At the HSE06+SOC level, holes in MgCdSeS (space group P3m1) shows a maximum power factor per unit relaxation time (PF/τ) for Seebeck magnitudes ≥ 100 μV/K at 600 K of 14 ×10¹⁰ W/(m K² s).
At the r2SCAN+rVV10 level, tetragonal BiOBr (space group P4/nmm) shows a κ_lat along the highest-conductivity axis (T = 300 K, r2SCAN+rVV10) of 4.88 W/m·K.
At the r²SCAN level, orthorhombic HNaO4SiZn (space group #19) (remark: signs depend on the cell's orientation) shows an electronic EO coefficient r52^el of 0.05 pm/V, an electronic EO coefficient r63^el of 0.05 pm/V and an electronic EO coefficient r41^el of 0.05 pm/V.
At the r2SCAN+rVV10 level, Ge2SeS (space group R3m) shows a mass-specific isochoric heat capacity at 298 K of 0.366 kJ/(kg K).
According to r²SCAN, tetragonal Cu4Si3Y (space group #123) has an optical reflectivity R at 450 nm of 38 %, an optical reflectivity R at 550 nm of 40 %, an optical reflectivity R at 633 nm of 50 % and an optical reflectivity R at 650 nm of 52 %.
At the r2SCAN+rVV10 level, SnO(001) grown on SnS(100) shows a work of interfacial separation of 0.318 J/m^2, a minimum distance across the interface d_min of 3.78 Å and an interface dipole potential step ΔV of 0.0272 eV.
According to r²SCAN, rhombohedral PtRh2Sn4 (space group #166) has a K0 of 131 GPa.
At the GGA-PBEsol level, tetragonal CaGaInTe4 (space group #82) shows a stiffness matrix element C13 of 19.79 GPa, a stiffness matrix element C33 of 20.10 GPa, a stiffness matrix element C44 of 11.99 GPa, a Hill-averaged Poisson ratio of 0.304, a polycrystalline longitudinal sound velocity of 2.631 km/s and a polycrystalline shear wave velocity of 1.396 km/s.